First-principles data

When cubic zinc peroxide (absolute temperature 300 K) is calculated with DFT-r2SCAN, the cubic-to-harmonic force ratio in percent at classical thermal displacements is 18, the percentage of the inverse lifetime of heat-carrying phonons due to four-phonon collisions is 6 and the off-diagonal contribution to lattice thermal conductivity in percent is 3.

When Zr2Ni2Bi (P4/mbm) is calculated with DFT-r2SCAN, the 4d-projected electron count per Zr site in the occupied bands is 3.1, the E_F-referenced center of mass of the occupied Zr 4d partial DOS is -2.42 eV, the 3d-projected electron count per Ni site in the occupied bands is 8.9, the E_F-referenced center of mass of the occupied Ni 3d partial DOS is -2.16 eV, the 6s-projected electron count per Bi site in the occupied bands is 1.6 and the E_F-referenced center of mass of the occupied Bi 6s partial DOS is -12.08 eV.

When copper selenophosphate (I-42m, tetragonal) (absolute temperature 300 K) is calculated with DFT-r2SCAN, the median mean free path of heat carriers is 110 nm, the median heat-carrier speed is 2.5 km/s and the median τ_ph (heat carriers) is 39 ps.

We ran DFT-r2SCAN on Ba2BiInO (P21/m, monoclinic) and found that its bandgap (r2SCAN, SOC not included) is 0.32 eV.

When Cd3PbS4 (Pm, monoclinic) (under biaxial strain of +1.5% in the (001) plane) is calculated with TM (remark: doubtful: it relaxed to a cell whose proportions differ from the given one's by over 8%), the cell volume per atom is 26.2 Å³ per atom.

When HgNd2O4(001) surface (C2/m, monoclinic) (top layer O, then Hg) is calculated with DFT-r2SCAN, the surface energy per unit area is 0.59 J m-2.

We ran DFT-r2SCAN on P2O5 (P41212) and found that its conduction-band effective mass parallel to the ab plane is 0.55 m0 and its electron m* (∥ c) is 0.49 m0.

We ran r2SCAN with HSE06 band edges on a substitutional C impurity at the O site (C(O)) in B2O5Pb2 (P1, triclinic) (site at 0.9 0.43 0.41, multiplicity 1, Wyckoff letter a) (remark: further charges may be stable) and found that its unpaired-electron count n_unp at a net charge of +4 is 0.00, its unpaired-electron count n_unp at a net charge of +3 is 1, its unpaired-electron count n_unp at a net charge of +1 is 1, its unpaired-electron count n_unp at a net charge of 0 is 0.00 and its unpaired-electron count n_unp at a net charge of -2 is 0.00.

We ran r2SCAN+rVV10 on Cd4S2SeTe (I-42m, tetragonal) and found that its slope of E_g versus pressure is 38.1 meV/GPa, its computed band-gap deformation potential dE_g/d ln V is -2.08 eV, its computed dE_g^dir/d ln V is -2.08 eV and its bulk modulus under hydrostatic loading is 54.8 GPa.

We ran DFT-r2SCAN on PtSi(001) contact to Si(001) with arsenic substituted for silicon at the interface (0.84×10¹⁴ atoms/cm²) (remark: a nearly equal site gives another shift; the Fermi level reaches a band edge; an idealized interface; this method failed its lab check) and found that its electron injection barrier at the contact is 0.60 eV and its hole Schottky barrier height is 0.18 eV.

We ran WC on AgIn3La2 (P3m1, trigonal) (under 6 GPa pressure) and found that its computed bandgap is 0.00 eV.

When the chalcopyrite MgGeAs2(110)/tetragonal AlInP2(112) [zincblende (110)] heterojunction, coincidence cell 2 is calculated with r2SCAN+rVV10 with dielectric-dependent hybrid r2SCAN band edges (remark: not checked against measurements), the valence band offset (MgGeAs2 relative to AlInP2) is 0.33 eV and the conduction band offset (MgGeAs2 relative to AlInP2) is -0.35 eV.